DFT results

At the PBEsol+DMFT level, Ti2Ag3 (I4/mmm) shows a Sommerfeld constant of 27.620 mJ/(mol K²).
At the PBEsol+DMFT level, SnNi3S4 (P-43m, no. 215) shows a Sommerfeld constant of 33.504 mJ/(mol K²).
According to PBEsol+DMFT, HfZrNi4Si4 (Cmmm) (1 + 1 superlattice) has a Sommerfeld constant of 13.24 mJ/(mol K²).
According to PBEsol+DMFT, VP2 (C2/m, no. 12) has a Sommerfeld constant of 0.978 mJ/(mol K²).